Simulation summary

| Crystal | Symmetry | Case | Method | Remark | Result |
|---|---|---|---|---|---|
| zinc-blende SiGe | - | defect pair of a phosphorus-on-germanium substitution and fluorine at an interstitial site, alloy in an ordered configuration | HSE06 | - | spin magnetic moment in the 0 charge state 0 μ_B |
| rock-salt magnesia | - | defect pair of an aluminum-on-magnesium substitution and a boron-on-magnesium substitution | HSE06 | Al_Mg–B_Mg(-1) has rearranged away from the named sites; Al_Mg–B_Mg can rearrange into a lower defect | spin magnetic moment in the -1 charge state 1 μ_B |
| m-zirconium oxide | - | defect pair of a calcium-on-zirconium substitution and a strontium-on-zirconium substitution | HSE06 | the host may rearrange around Ca_Zr–Sr_Zr(+1); a lower state of Ca_Zr–Sr_Zr(+1) may be missing | spin magnetic moment in the +1 charge state 1 μ_B |
| α-quartz SiO2 | P3221 | As on Si's site next to C on O's site | HSE06 | As_Si–C_O(-3) has rearranged away from the named sites; the host may rearrange around As_Si–C_O(-3); As_Si–C_O(-3) may not be converged; As_Si–C_O can rearrange into a lower defect | spin magnetic moment in the -3 charge state 0 μ_B |
| wurtzite GaN | P63mc | Li on Ga's site next to Mn on Ga's site | HSE06 | - | spin magnetic moment in the 0 charge state 2 μ_B; spin magnetic moment in the -1 charge state 3 μ_B; spin magnetic moment in the -2 charge state 4 μ_B; spin magnetic moment in the -3 charge state 5 μ_B |
| cubic indium(III) phosphide | No. 216 | defect pair of a carbon-on-phosphorus substitution and a vacancy on the indium sublattice | HSE06 | C_P–v_In(+1) can rearrange into a lower defect; C_P–v_In can rearrange into a lower defect | spin magnetic moment in the +1 charge state 1 μ_B |
| monoclinic hafnium dioxide | No. 14 | defect pair of a silicon-on-hafnium substitution and a zirconium-on-hafnium substitution | HSE06 | some electrons of Si_Hf–Zr_Hf(-2) may be the host's own | spin magnetic moment in the -2 charge state 0 μ_B |
| hafnium zirconate | No. 7 | defect pair of a tungsten-on-hafnium substitution and a vacancy on the hafnium sublattice, alloy in an ordered configuration | HSE06 | the host may rearrange around W_Hf–v_Hf(+1); W_Hf–v_Hf can rearrange into a lower defect; a level of W_Hf–v_Hf may be missing | spin magnetic moment in the +1 charge state 1 μ_B |
| bixbyite yttrium(III) oxide | - | defect pair of a nitrogen-on-oxygen substitution and a vacancy on the oxygen sublattice | HSE06 | - | spin magnetic moment in the +4 charge state 1 μ_B; spin magnetic moment in the +2 charge state 1 μ_B; spin magnetic moment in the +1 charge state 0 μ_B; spin magnetic moment in the 0 charge state 1 μ_B; spin magnetic moment in the -1 charge state 0 μ_B; spin magnetic moment in the -2 charge state 1 μ_B |
| monoclinic gallia | - | defect pair of an aluminum-on-gallium substitution and a carbon-on-oxygen substitution | HSE06 | Al_Ga–C_O(+4) has rearranged away from the named sites | spin magnetic moment in the +4 charge state 0 μ_B |
| 2H-tungsten(IV) selenide | - | defect pair of a chlorine-on-selenium substitution and hydrogen at an interstitial site | HSE06 | - | spin magnetic moment in the +2 charge state 0 μ_B; spin magnetic moment in the +1 charge state 1 μ_B; spin magnetic moment in the 0 charge state 0 μ_B; spin magnetic moment in the -1 charge state 1 μ_B |
| α-aluminium oxide | No. 167 | defect pair of a nitrogen-on-oxygen substitution and a vacancy on the oxygen sublattice | HSE06 | - | spin magnetic moment in the +4 charge state 1 μ_B; spin magnetic moment in the +3 charge state 0 μ_B; spin magnetic moment in the +2 charge state 1 μ_B; spin magnetic moment in the +1 charge state 0 μ_B; spin magnetic moment in the 0 charge state 1 μ_B; spin magnetic moment in the -1 charge state 0 μ_B |
| cubic gallium(III) arsenide | - | defect pair of a boron-on-gallium substitution and antisite gallium on the arsenic sublattice | HSE06 | B_Ga–Ga_As can rearrange into a lower defect | spin magnetic moment in the +1 charge state 1 μ_B; spin magnetic moment in the -1 charge state 1 μ_B |
| rutile SnO2 | P42/mnm | N on O's site next to Sb on Sn's site | HSE06 | - | spin magnetic moment in the +1 charge state 1 μ_B; spin magnetic moment in the 0 charge state 0 μ_B |
| A-lanthanum(III) oxide | - | defect pair of a silicon-on-lanthanum substitution and a native oxygen interstitial | HSE06 | another spin is within 0.1 eV | spin magnetic moment in the +3 charge state 0 μ_B |
| wurtzite BeO | P63mc | Li on Be's site next to a vacancy of O | HSE06 | - | spin magnetic moment in the +1 charge state 0 μ_B; spin magnetic moment in the 0 charge state 1 μ_B; spin magnetic moment in the -1 charge state 0 μ_B |
| 4H-carborundum | No. 186 | defect pair of a gallium-on-silicon substitution and a scandium-on-silicon substitution | HSE06 | another spin is within 0.1 eV | spin magnetic moment in the 0 charge state 0 μ_B |
| cubic Sc2O3 | Ia-3 | Mg on Sc's site next to interstitial H | HSE06 | - | spin magnetic moment in the +1 charge state 1 μ_B; spin magnetic moment in the 0 charge state 0 μ_B; spin magnetic moment in the -2 charge state 0 μ_B |
| sphalerite-type cadmium(II) telluride | - | defect pair of an arsenic-on-tellurium substitution and a phosphorus-on-tellurium substitution | HSE06 | - | spin magnetic moment in the +2 charge state 0 μ_B; spin magnetic moment in the -2 charge state 0 μ_B |
| monoclinic indium gallium zinc oxide | No. 10 | defect pair of a silicon-on-gallium substitution and a silicon-on-gallium substitution, alloy in an ordered configuration | HSE06 | - | spin magnetic moment in the +2 charge state 0 μ_B |
| germanium-I | - | defect pair of a substitutional boron atom and a substitutional sulfur atom | HSE06 | - | spin magnetic moment in the +1 charge state 0 μ_B; spin magnetic moment in the 0 charge state 1 μ_B |
| wurtzite zinc(II) oxide | No. 186 | indium-on-zinc substitution | HSE06 | - | spin magnetic moment in the +1 charge state 0 μ_B |
| diamond cubic elemental silicon | No. 227 | defect pair of a substitutional carbon atom and a substitutional zinc atom | HSE06 | - | spin magnetic moment in the 0 charge state 2 μ_B; spin magnetic moment in the -1 charge state 1 μ_B; spin magnetic moment in the -2 charge state 0 μ_B |